[r2SCAN+rVV10] LiIn3GaP3TeS in P2: unit cell volume = 497.2 Å³, number of atoms in the cell = 20
[SevenNet-0+D3(BJ) (machine-learned potential)] tetragonal ZrOS in P4/nmm: unit cell volume (6 atoms) = 82.46 Å³, volume per atom = 13.74 Å³
[r²SCAN] ScReSi in Pnma, #62: unit cell volume (12 atoms) = 191.3 Å³
[HSE06+D3] C₂₂H₈S₆ in P1̄, #2: cell volume = 900.5 Å³, number of atoms in the cell = 72, volume per atom = 12.51 Å³
[HISS] VNi2Si2 in I4/mmm: unit cell volume = 123.2 Å³, number of formula units Z = 2
[MS2] B1 HfC: volume of the conventional unit cell = 98.84 Å³, number of atoms in the cell = 8
[GGA-PBE] Nd₃Mn₂₀Ge₆ in Fm3̄m, #225: cell volume (116 atoms) = 1727 Å³
[GGA-PBEsol] GaAl₂Sb₃ in Cm, #8: unit cell volume = 698.0 Å³, number of formula units Z = 4
[HSE] Rb₂MgGeO₄ in Pca2₁, #29: cell volume = 1071 Å³, number of formula units Z = 8
[GGA-PBEsol] K₂V₂HF₃Cl₄ in Fmmm, #69: unit cell volume (Z = 4) = 922.0 Å³
[GGA-PBEsol] Al6N3PAs2 in P3m1: volume of the conventional unit cell = 373.5 Å³, number of formula units Z = 2
[MACE-MPA-0 (machine-learned potential)] RuCo₂Al in Fm3̄m, #225: unit cell volume = 200.2 Å³, number of formula units Z = 4, volume per atom = 12.51 Å³
[LDA] GaAlNSb in R3m, #160: conventional cell volume (hexagonal axes) = 212.8 Å³, number of atoms in the cell = 12, volume per atom = 17.73 Å³
[r²SCAN] Ta₃NbO₁₀ in P1, #1: conventional cell volume = 168.5 Å³, number of formula units Z = 1
[HSE06+D3] TlIrO2 in R-3m: unit cell volume (hexagonal axes) = 160.4 Å³, number of atoms in the cell = 12
[PET-OMat-S (machine-learned potential)] BaSi₂ in P6/mmm, #191: volume of the unit cell = 76.09 Å³, number of atoms in the cell = 3